{"compound": "Sc2NiOs3", "space_group": "R-3m", "system": "Os-189 Mossbauer data", "method": "r2SCAN", "osmium isomer shift δIS (rel. to Ir-189 source) [mm/s]": -1.71}